With HSE06 + spin-orbit coupling, we obtain for holes in CaMgP$_{2}$Se$_{6}$ (R3, rhombohedral) a peak relaxation-time-normalized power factor at 300 K of 12 ×10¹⁰ W/(m K² s), a peak relaxation-time-normalized power factor at 600 K of 17 ×10¹⁰ W/(m K² s) and a peak relaxation-time-normalized power factor at 900 K of 22 ×10¹⁰ W/(m K² s).
Calculations on holes in Na$_{2}$CaP$_{4}$O$_{12}$ (P4/nbm, tetragonal) with HSE06 + spin-orbit coupling yield a peak relaxation-time-normalized power factor at 300 K of 4.5 ×10¹⁰ W/(m K² s) and a peak relaxation-time-normalized power factor at 600 K of 7.5 ×10¹⁰ W/(m K² s).
With HSE06 + spin-orbit coupling, we obtain for electrons in wurtzite-kesterite Cu$_{2}$ZnSiS$_{4}$ a peak relaxation-time-normalized power factor at 300 K of 12 ×10¹⁰ W/(m K² s), a peak relaxation-time-normalized power factor at 600 K of 31 ×10¹⁰ W/(m K² s) and a peak relaxation-time-normalized power factor at 900 K of 50 ×10¹⁰ W/(m K² s).
With HSE06 + spin-orbit coupling, we obtain for electrons in Ba5Sb2O2 (P4/mmm) a peak relaxation-time-normalized power factor at 300 K of 2.4 ×10¹⁰ W/(m K² s), a peak relaxation-time-normalized power factor at 600 K of 6.6 ×10¹⁰ W/(m K² s) and a peak relaxation-time-normalized power factor at 900 K of 12 ×10¹⁰ W/(m K² s).
Calculations on holes in Ca$_{3}$Ga$_{2}$P$_{4}$ (C2/c, monoclinic) with HSE06 + spin-orbit coupling yield a maximum S²σ/τ at 900 K for abs(S) ≥ 100 μV/K of 13 ×10¹⁰ W/(m K² s).
Calculations on holes in Y$_{4}$Te$_{2}$SeS$_{4}$ (C2/m, monoclinic) with HSE06 + spin-orbit coupling yield a peak relaxation-time-normalized power factor at 300 K of 10 ×10¹⁰ W/(m K² s), a peak relaxation-time-normalized power factor at 600 K of 13 ×10¹⁰ W/(m K² s) and a peak relaxation-time-normalized power factor at 900 K of 12 ×10¹⁰ W/(m K² s).
Calculations on holes in ordered In$_{0.5}$Al$_{0.5}$Te (I4/mcm, tetragonal) with HSE06 + spin-orbit coupling yield a peak relaxation-time-normalized power factor at 300 K of 6.8 ×10¹⁰ W/(m K² s), a peak relaxation-time-normalized power factor at 600 K of 15 ×10¹⁰ W/(m K² s) and a peak relaxation-time-normalized power factor at 900 K of 22 ×10¹⁰ W/(m K² s).
Calculations on electrons in Cu$_{2}$CdSiSe$_{4}$ (Pmn2$_{1}$, orthorhombic) with r²SCAN + spin-orbit coupling (remark: The undoped crystal's own electrons and holes change the coefficient by 10 μV/K or more up to 10¹⁸ per cm³ at 900 K, and the second set's often at heavier doping and lower temperature too. Those values hang on the gap, and on giving electrons and holes the same relaxation time. r2SCAN usually makes a gap too narrow. HSE06 gives these bands a gap of 1.53 eV) yield a peak relaxation-time-normalized power factor at 300 K of 1.3 ×10¹⁰ W/(m K² s), a peak relaxation-time-normalized power factor at 600 K of 3.7 ×10¹⁰ W/(m K² s) and a peak relaxation-time-normalized power factor at 900 K of 7.0 ×10¹⁰ W/(m K² s).
Calculations on electrons in K$_{2}$Mg(CO$_{3}$)$_{2}$ (R-3m, rhombohedral) with HSE06 + spin-orbit coupling yield a peak relaxation-time-normalized power factor at 300 K of 4.2 ×10¹⁰ W/(m K² s), a peak relaxation-time-normalized power factor at 600 K of 12 ×10¹⁰ W/(m K² s) and a peak relaxation-time-normalized power factor at 900 K of 20 ×10¹⁰ W/(m K² s).
With r²SCAN + spin-orbit coupling, we obtain for holes in Cu$_{2}$ZnGeSe$_{2}$S$_{2}$ (Pmn2$_{1}$, orthorhombic) (remark: The undoped crystal's own electrons and holes change the coefficient by 10 μV/K or more up to 10¹⁸ per cm³ at 600 K and up to 10¹⁹ at 900 K, and the second set's often at heavier doping and lower temperature too. Those values, of which some even have their sign reversed, hang on the gap, and on giving electrons and holes the same relaxation time. r2SCAN usually makes a gap too narrow. HSE06 gives these bands a gap of 1.45 eV) a peak relaxation-time-normalized power factor at 300 K of 6.4 ×10¹⁰ W/(m K² s), a peak relaxation-time-normalized power factor at 600 K of 20 ×10¹⁰ W/(m K² s) and a peak relaxation-time-normalized power factor at 900 K of 35 ×10¹⁰ W/(m K² s).
Calculations on holes in PtOF$_{2}$ (Pca2$_{1}$, orthorhombic) with r²SCAN + spin-orbit coupling (remark: The undoped crystal's own electrons and holes change the coefficient by 10 μV/K or more up to 10¹⁸ per cm³ at 600 K and up to 10²⁰ at 900 K, and the second set's often at heavier doping and lower temperature too. Those values, of which some even have their sign reversed, hang on the gap, and on giving electrons and holes the same relaxation time. r2SCAN usually makes a gap too narrow. HSE06 gives these bands a gap of 2.24 eV; The holes are so heavy that they may hop rather than move in bands, which the calculation assumes) yield a peak relaxation-time-normalized power factor at 300 K of 7.0 ×10¹⁰ W/(m K² s), a peak relaxation-time-normalized power factor at 600 K of 10 ×10¹⁰ W/(m K² s) and a peak relaxation-time-normalized power factor at 900 K of 11 ×10¹⁰ W/(m K² s).
Calculations on holes in simmonsite (Na$_{2}$LiAlF$_{6}$) with HSE06 + spin-orbit coupling (remark: The holes are so heavy that they may hop rather than move in bands, which the calculation assumes) yield a peak relaxation-time-normalized power factor at 300 K of 13 ×10¹⁰ W/(m K² s), a peak relaxation-time-normalized power factor at 600 K of 12 ×10¹⁰ W/(m K² s) and a peak relaxation-time-normalized power factor at 900 K of 12 ×10¹⁰ W/(m K² s).
Calculations on electrons in chalcopyrite ZnGeSb2 (I-42d) with r²SCAN + spin-orbit coupling (remark: The undoped crystal's own electrons and holes change the coefficient by 10 μV/K or more up to 10¹⁸ per cm³ at 300 K, up to 10¹⁹ at 600 K and up to 10²⁰ at 900 K, and the second set's often at heavier doping and lower temperature too. Those values hang on the gap, and on giving electrons and holes the same relaxation time. r2SCAN usually makes a gap too narrow. HSE06 gives these bands a gap of 0.47 eV) yield a maximum S²σ/τ at 300 K for abs(S) ≥ 100 μV/K of 11 ×10¹⁰ W/(m K² s) and a maximum S²σ/τ at 600 K for abs(S) ≥ 100 μV/K of 45 ×10¹⁰ W/(m K² s).
Calculations on electrons in SnS (Cmc2$_{1}$, orthorhombic) with r²SCAN + spin-orbit coupling yield a peak relaxation-time-normalized power factor at 300 K of 15 ×10¹⁰ W/(m K² s), a peak relaxation-time-normalized power factor at 600 K of 53 ×10¹⁰ W/(m K² s) and a peak relaxation-time-normalized power factor at 900 K of 98 ×10¹⁰ W/(m K² s).
With r²SCAN + spin-orbit coupling, we obtain for holes in In$_{3}$HfF$_{7}$ (Cm, monoclinic) a peak relaxation-time-normalized power factor at 300 K of 17 ×10¹⁰ W/(m K² s), a peak relaxation-time-normalized power factor at 600 K of 30 ×10¹⁰ W/(m K² s) and a peak relaxation-time-normalized power factor at 900 K of 37 ×10¹⁰ W/(m K² s).
Calculations on electrons in SrSiN2 (P21/c) with HSE06 + spin-orbit coupling yield a maximum S²σ/τ at 300 K for abs(S) ≥ 100 μV/K of 2.7 ×10¹⁰ W/(m K² s) and a maximum S²σ/τ at 600 K for abs(S) ≥ 100 μV/K of 15 ×10¹⁰ W/(m K² s).
Calculations on holes in Al2GeTe (I-42d) with HSE06 + spin-orbit coupling yield a peak relaxation-time-normalized power factor at 300 K of 9.3 ×10¹⁰ W/(m K² s), a peak relaxation-time-normalized power factor at 600 K of 32 ×10¹⁰ W/(m K² s) and a peak relaxation-time-normalized power factor at 900 K of 58 ×10¹⁰ W/(m K² s).
With r²SCAN + spin-orbit coupling, we obtain for electrons in MoCr2Si6 (C222) (remark: The undoped crystal's own electrons and holes change the coefficient by 10 μV/K or more up to 10¹⁹ per cm³ at 600 K and up to 10²⁰ at 900 K, and the second set's often at heavier doping and lower temperature too. Those values, of which some even have their sign reversed, hang on the gap, and on giving electrons and holes the same relaxation time. HSE06 gives these bands a gap of 1.10 eV) a peak relaxation-time-normalized power factor at 300 K of 10 ×10¹⁰ W/(m K² s), a peak relaxation-time-normalized power factor at 600 K of 27 ×10¹⁰ W/(m K² s) and a peak relaxation-time-normalized power factor at 900 K of 43 ×10¹⁰ W/(m K² s).
Calculations on electrons in Sc$_{2}$S$_{3}$ (P-1, triclinic) with r²SCAN + spin-orbit coupling yield a peak relaxation-time-normalized power factor at 300 K of 19 ×10¹⁰ W/(m K² s), a peak relaxation-time-normalized power factor at 600 K of 32 ×10¹⁰ W/(m K² s) and a peak relaxation-time-normalized power factor at 900 K of 43 ×10¹⁰ W/(m K² s).
With HSE06 + spin-orbit coupling, we obtain for electrons in BaSi$_{7}$P$_{10}$ (P1, triclinic) a peak relaxation-time-normalized power factor at 300 K of 8.7 ×10¹⁰ W/(m K² s), a peak relaxation-time-normalized power factor at 600 K of 27 ×10¹⁰ W/(m K² s) and a peak relaxation-time-normalized power factor at 900 K of 46 ×10¹⁰ W/(m K² s).
With HSE06 + spin-orbit coupling, we obtain for holes in MgZrO$_{3}$ (R-3, rhombohedral) a peak relaxation-time-normalized power factor at 300 K of 36 ×10¹⁰ W/(m K² s), a peak relaxation-time-normalized power factor at 600 K of 36 ×10¹⁰ W/(m K² s) and a peak relaxation-time-normalized power factor at 900 K of 34 ×10¹⁰ W/(m K² s).
With HSE06 + spin-orbit coupling, we obtain for electrons in M-Nb$_{2}$O$_{5}$ a peak relaxation-time-normalized power factor at 300 K of 3.1 ×10¹⁰ W/(m K² s), a peak relaxation-time-normalized power factor at 600 K of 6.9 ×10¹⁰ W/(m K² s) and a peak relaxation-time-normalized power factor at 900 K of 10 ×10¹⁰ W/(m K² s).
Calculations on holes in BaZnF$_{4}$ (Cmc2$_{1}$, orthorhombic) with r²SCAN + spin-orbit coupling yield a peak relaxation-time-normalized power factor at 300 K of 30 ×10¹⁰ W/(m K² s), a peak relaxation-time-normalized power factor at 600 K of 39 ×10¹⁰ W/(m K² s) and a peak relaxation-time-normalized power factor at 900 K of 41 ×10¹⁰ W/(m K² s).
With HSE06 + spin-orbit coupling, we obtain for electrons in B2 ScIr a peak relaxation-time-normalized power factor at 300 K of 3.0 ×10¹⁰ W/(m K² s), a peak relaxation-time-normalized power factor at 600 K of 23 ×10¹⁰ W/(m K² s) and a peak relaxation-time-normalized power factor at 900 K of 58 ×10¹⁰ W/(m K² s).